Within r²SCAN, Na3AgO2 in Ibam (at 300 K) is found to have a phonon frequency below which 50% of the heat is carried of 60 cm^-1 and a phonon frequency below which 90% of the heat is carried of 212 cm^-1.
Within r²SCAN, Ba6Sc2W3O18 in R-3m (at 300 K) is found to have a phonon frequency below which 50% of the heat is carried of 55 cm^-1 and a phonon frequency below which 90% of the heat is carried of 256 cm^-1.
monoclinic Cu1 Mg2 O3 in C2/m, no. 12 (calculated at 600 K) was studied in r²SCAN, where its phonon frequency below which 50% of the heat is carried equals 95 cm^-1 and its phonon frequency below which 90% of the heat is carried equals 372 cm^-1.
tetragonal Cu2 O2 Sr1 in I4₁/amd, no. 141 (calculated at 300 K) was studied in r²SCAN, where its phonon frequency below which 50% of the heat is carried equals 49 cm^-1 and its phonon frequency below which 90% of the heat is carried equals 156 cm^-1.
Na3MoO4Cl in P4/nmm (at 300 K) was studied in r²SCAN, where its phonon frequency below which 50% of the heat is carried equals 62 cm^-1.
Within r²SCAN, monoclinic N1 O1 Se2 Y3 in C2/m, no. 12 (calculated at 300 K) is found to have a phonon frequency below which 50% of the heat is carried of 66 cm^-1 and a phonon frequency below which 90% of the heat is carried of 161 cm^-1.
hexagonal ordered Ba₀.₅Ca₀.₅As in P6̄m2, no. 187 (calculated at 300 K) was studied in r²SCAN+rVV10, where its phonon frequency below which 50% of the heat is carried equals 54 cm^-1 and its phonon frequency below which 90% of the heat is carried equals 95 cm^-1.
rhombohedral Ba4 Hf1 Mn3 O12 in R3̄m, no. 166 (calculated at 600 K) was studied in r²SCAN+U, where its phonon frequency below which 50% of the heat is carried equals 59 cm^-1 and its phonon frequency below which 90% of the heat is carried equals 282 cm^-1.
Within r²SCAN+rVV10, trigonal Ba2 Ca1 Te3 in P3̄m1, no. 164 (calculated at 300 K) is found to have a phonon frequency below which 50% of the heat is carried of 48 cm^-1 and a phonon frequency below which 90% of the heat is carried of 88 cm^-1.
Within r²SCAN+rVV10, monoclinic Ba1 Ga1 Ge1 N1 Sr1 in P2₁/m, no. 11 (calculated at 600 K) is found to have a phonon frequency below which 50% of the heat is carried of 44 cm^-1 and a phonon frequency below which 90% of the heat is carried of 96 cm^-1.
orthorhombic P1 Sc1 Ta1 in Pnma, no. 62 (calculated at 300 K) was studied in r²SCAN, where its phonon frequency below which 50% of the heat is carried equals 74 cm^-1 and its phonon frequency below which 90% of the heat is carried equals 163 cm^-1.
tetragonal Mn1 Nd1 O1 Sb1 in P4/nmm, no. 129 (calculated at 600 K) was studied in r²SCAN, where its phonon frequency below which 50% of the heat is carried equals 55 cm^-1 and its phonon frequency below which 90% of the heat is carried equals 322 cm^-1.
CaF2 in Fm-3m (at 300 K) was studied in r²SCAN, where its phonon frequency below which 50% of the heat is carried equals 135 cm^-1 and its phonon frequency below which 90% of the heat is carried equals 273 cm^-1.
Within r²SCAN, CuMg2AlSe4 in I-42m (at 600 K) is found to have a phonon frequency below which 50% of the heat is carried of 36 cm^-1 and a phonon frequency below which 90% of the heat is carried of 100 cm^-1.
Within r²SCAN, monoclinic F1 O2 Sb1 in C2/c, no. 15 (calculated at 300 K) is found to have a phonon frequency below which 50% of the heat is carried of 79 cm^-1 and a phonon frequency below which 90% of the heat is carried of 156 cm^-1.
Ca3Ga2P4 in Pnnm (at 300 K) was studied in r²SCAN, where its phonon frequency below which 50% of the heat is carried equals 58 cm^-1 and its phonon frequency below which 90% of the heat is carried equals 161 cm^-1.